| compound | space group | case | theory | remark | result |
|---|---|---|---|---|---|
| Hf2N2S | Immm | electrons | r2SCAN+SOC | - | S at carrier concentration 1e+18 cm⁻³ and T = 900 K -717 μV K⁻¹; S at carrier concentration 1e+19 cm⁻³ and T = 900 K -519 μV K⁻¹; S at carrier concentration 1e+20 cm⁻³ and T = 900 K -327 μV K⁻¹; S at carrier concentration 1e+21 cm⁻³ and T = 900 K -165 μV K⁻¹ |
| BaS$_3$O$_9$ | P2$_1$, No. 4 | hole carriers | HSE06+SOC | The holes are so heavy that they may hop rather than move in bands, which the calculation assumes | S at carrier concentration 1e+18 cm⁻³ and T = 900 K 807 μV K⁻¹; S at carrier concentration 1e+19 cm⁻³ and T = 900 K 609 μV K⁻¹; S at carrier concentration 1e+20 cm⁻³ and T = 900 K 410 μV K⁻¹; S at carrier concentration 1e+21 cm⁻³ and T = 900 K 206 μV K⁻¹ |
| Ta2FePtSn2 | I-42d | electrons | r2SCAN+SOC | The undoped crystal's own electrons and holes change the coefficient by 10 μV/K or more up to 10¹⁸ per cm³ at 900 K, and the second set's often at heavier doping and lower temperature too. Those values hang on the gap, and on giving electrons and holes the same relaxation time. HSE06 gives these bands a gap of 1.33 eV | S at carrier concentration 1e+18 cm⁻³ and T = 900 K -404 μV K⁻¹; S at carrier concentration 1e+19 cm⁻³ and T = 900 K -447 μV K⁻¹; S at carrier concentration 1e+20 cm⁻³ and T = 900 K -264 μV K⁻¹; S at carrier concentration 1e+21 cm⁻³ and T = 900 K -123 μV K⁻¹ |
| Li$_4$NCl | R$\bar{3}$m, No. 166 | electron carriers | r2SCAN+SOC | - | S at carrier concentration 1e+18 cm⁻³ and T = 900 K -635 μV K⁻¹; S at carrier concentration 1e+19 cm⁻³ and T = 900 K -437 μV K⁻¹; S at carrier concentration 1e+20 cm⁻³ and T = 900 K -246 μV K⁻¹; S at carrier concentration 1e+21 cm⁻³ and T = 900 K -95 μV K⁻¹ |
| GaSrGeH | P3m1, No. 156 | electron carriers | HSE06+SOC | - | S at carrier concentration 1e+18 cm⁻³ and T = 900 K -607 μV K⁻¹; S at carrier concentration 1e+19 cm⁻³ and T = 900 K -437 μV K⁻¹; S at carrier concentration 1e+20 cm⁻³ and T = 900 K -244 μV K⁻¹; S at carrier concentration 1e+21 cm⁻³ and T = 900 K -90 μV K⁻¹ |
| Ca2TeO5 | C2/c | holes | HSE06+SOC | - | S at carrier concentration 1e+18 cm⁻³ and T = 900 K 757 μV K⁻¹; S at carrier concentration 1e+19 cm⁻³ and T = 900 K 559 μV K⁻¹; S at carrier concentration 1e+20 cm⁻³ and T = 900 K 362 μV K⁻¹; S at carrier concentration 1e+21 cm⁻³ and T = 900 K 177 μV K⁻¹ |
| CsSbP$_2$O$_8$ | P$\bar{3}$, No. 147 | electron carriers | r2SCAN+SOC | - | S at carrier concentration 1e+18 cm⁻³ and T = 900 K -649 μV K⁻¹; S at carrier concentration 1e+19 cm⁻³ and T = 900 K -450 μV K⁻¹; S at carrier concentration 1e+20 cm⁻³ and T = 900 K -255 μV K⁻¹; S at carrier concentration 1e+21 cm⁻³ and T = 900 K -74 μV K⁻¹ |
| In$_4$Bi$_2$S$_9$ | P2$_1$/m, No. 11 | electron carriers | HSE06+SOC | - | S at carrier concentration 1e+18 cm⁻³ and T = 900 K -643 μV K⁻¹; S at carrier concentration 1e+19 cm⁻³ and T = 900 K -445 μV K⁻¹; S at carrier concentration 1e+20 cm⁻³ and T = 900 K -247 μV K⁻¹; S at carrier concentration 1e+21 cm⁻³ and T = 900 K -61 μV K⁻¹ |
| RhLiO$_2$ | Fd$\bar{3}$m, No. 227 | hole carriers | HSE06+SOC | - | S at carrier concentration 1e+18 cm⁻³ and T = 900 K 917 μV K⁻¹; S at carrier concentration 1e+19 cm⁻³ and T = 900 K 719 μV K⁻¹; S at carrier concentration 1e+20 cm⁻³ and T = 900 K 520 μV K⁻¹; S at carrier concentration 1e+21 cm⁻³ and T = 900 K 322 μV K⁻¹ |
| Ca$_2$GeS$_3$ | Immm, No. 71 | electron carriers | HSE06+SOC | - | S at carrier concentration 1e+18 cm⁻³ and T = 900 K -648 μV K⁻¹; S at carrier concentration 1e+19 cm⁻³ and T = 900 K -450 μV K⁻¹; S at carrier concentration 1e+20 cm⁻³ and T = 900 K -256 μV K⁻¹; S at carrier concentration 1e+21 cm⁻³ and T = 900 K -91 μV K⁻¹ |
| C$_6$H$_3$Li$_2$N$_3$O$_7$ | P2$_1$, No. 4 | electron carriers | r2SCAN+SOC | - | S at carrier concentration 1e+18 cm⁻³ and T = 900 K -771 μV K⁻¹; S at carrier concentration 1e+19 cm⁻³ and T = 900 K -573 μV K⁻¹; S at carrier concentration 1e+20 cm⁻³ and T = 900 K -374 μV K⁻¹; S at carrier concentration 1e+21 cm⁻³ and T = 900 K -174 μV K⁻¹ |
| ordered In$_{0.5}$Ga$_{1.5}$O$_3$ | Cm, No. 8 | hole carriers | HSE06+SOC | - | S at carrier concentration 1e+18 cm⁻³ and T = 900 K 804 μV K⁻¹; S at carrier concentration 1e+19 cm⁻³ and T = 900 K 605 μV K⁻¹; S at carrier concentration 1e+20 cm⁻³ and T = 900 K 407 μV K⁻¹; S at carrier concentration 1e+21 cm⁻³ and T = 900 K 213 μV K⁻¹ |
| WBi$_2$O$_6$ | P4$_2$/mnm, No. 136 | electron carriers | HSE06+SOC | - | S at carrier concentration 1e+18 cm⁻³ and T = 900 K -639 μV K⁻¹; S at carrier concentration 1e+19 cm⁻³ and T = 900 K -442 μV K⁻¹; S at carrier concentration 1e+20 cm⁻³ and T = 900 K -251 μV K⁻¹; S at carrier concentration 1e+21 cm⁻³ and T = 900 K -105 μV K⁻¹ |
| MgSeO3 | Pnma | electrons | r2SCAN+SOC | - | S at carrier concentration 1e+18 cm⁻³ and T = 900 K -752 μV K⁻¹; S at carrier concentration 1e+19 cm⁻³ and T = 900 K -554 μV K⁻¹; S at carrier concentration 1e+20 cm⁻³ and T = 900 K -356 μV K⁻¹; S at carrier concentration 1e+21 cm⁻³ and T = 900 K -165 μV K⁻¹ |
| beta-HfNCl | - | hole carriers | r2SCAN+SOC | - | S at carrier concentration 1e+18 cm⁻³ and T = 900 K 668 μV K⁻¹; S at carrier concentration 1e+19 cm⁻³ and T = 900 K 471 μV K⁻¹; S at carrier concentration 1e+20 cm⁻³ and T = 900 K 278 μV K⁻¹; S at carrier concentration 1e+21 cm⁻³ and T = 900 K 125 μV K⁻¹ |
| CdZnSe2 | P3m1 | electrons | r2SCAN+SOC | - | S at carrier concentration 1e+18 cm⁻³ and T = 900 K -368 μV K⁻¹; S at carrier concentration 1e+19 cm⁻³ and T = 900 K -184 μV K⁻¹; S at carrier concentration 1e+20 cm⁻³ and T = 900 K -63 μV K⁻¹ |
| elpasolite BiNaCs$_2$F$_6$ | Fm$\bar{3}$m, No. 225 | electron carriers | HSE06+SOC | - | S at carrier concentration 1e+18 cm⁻³ and T = 900 K -720 μV K⁻¹; S at carrier concentration 1e+19 cm⁻³ and T = 900 K -522 μV K⁻¹; S at carrier concentration 1e+20 cm⁻³ and T = 900 K -324 μV K⁻¹; S at carrier concentration 1e+21 cm⁻³ and T = 900 K -135 μV K⁻¹ |
| K$_3$CO$_3$F | R$\bar{3}$c, No. 167 | hole carriers | r2SCAN+SOC | The holes are so heavy that they may hop rather than move in bands, which the calculation assumes | S at carrier concentration 1e+18 cm⁻³ and T = 900 K 794 μV K⁻¹; S at carrier concentration 1e+19 cm⁻³ and T = 900 K 595 μV K⁻¹; S at carrier concentration 1e+20 cm⁻³ and T = 900 K 396 μV K⁻¹; S at carrier concentration 1e+21 cm⁻³ and T = 900 K 194 μV K⁻¹ |
| Sn$_4$CaTe$_5$ | I4/mmm, No. 139 | hole carriers | HSE06+SOC | - | S at carrier concentration 1e+18 cm⁻³ and T = 900 K 131 μV K⁻¹; S at carrier concentration 1e+19 cm⁻³ and T = 900 K 258 μV K⁻¹; S at carrier concentration 1e+20 cm⁻³ and T = 900 K 183 μV K⁻¹; S at carrier concentration 1e+21 cm⁻³ and T = 900 K 70 μV K⁻¹ |
| GaRh$_2$Nb$_2$Sb | I$\bar{4}$2d, No. 122 | hole carriers | HSE06+SOC | - | S at carrier concentration 1e+18 cm⁻³ and T = 900 K 401 μV K⁻¹; S at carrier concentration 1e+19 cm⁻³ and T = 900 K 472 μV K⁻¹; S at carrier concentration 1e+20 cm⁻³ and T = 900 K 285 μV K⁻¹; S at carrier concentration 1e+21 cm⁻³ and T = 900 K 135 μV K⁻¹ |
| BaZr(PO4)2 | P-3m1 | electrons | r2SCAN+SOC | - | S at carrier concentration 1e+18 cm⁻³ and T = 900 K -653 μV K⁻¹; S at carrier concentration 1e+19 cm⁻³ and T = 900 K -455 μV K⁻¹; S at carrier concentration 1e+20 cm⁻³ and T = 900 K -262 μV K⁻¹; S at carrier concentration 1e+21 cm⁻³ and T = 900 K -107 μV K⁻¹ |
| IrAsP | P2$_1$/c, No. 14 | hole carriers | HSE06+SOC | - | S at carrier concentration 1e+18 cm⁻³ and T = 900 K 641 μV K⁻¹; S at carrier concentration 1e+19 cm⁻³ and T = 900 K 445 μV K⁻¹; S at carrier concentration 1e+20 cm⁻³ and T = 900 K 258 μV K⁻¹; S at carrier concentration 1e+21 cm⁻³ and T = 900 K 124 μV K⁻¹ |
| BaSiTe3 | P-1 | holes | HSE06+SOC | - | S at carrier concentration 1e+18 cm⁻³ and T = 900 K 666 μV K⁻¹; S at carrier concentration 1e+19 cm⁻³ and T = 900 K 470 μV K⁻¹; S at carrier concentration 1e+20 cm⁻³ and T = 900 K 277 μV K⁻¹; S at carrier concentration 1e+21 cm⁻³ and T = 900 K 102 μV K⁻¹ |
| Zn2TiF8 | C2/m | holes | HSE06+SOC | - | S at carrier concentration 1e+18 cm⁻³ and T = 900 K 854 μV K⁻¹; S at carrier concentration 1e+19 cm⁻³ and T = 900 K 655 μV K⁻¹; S at carrier concentration 1e+20 cm⁻³ and T = 900 K 457 μV K⁻¹; S at carrier concentration 1e+21 cm⁻³ and T = 900 K 257 μV K⁻¹ |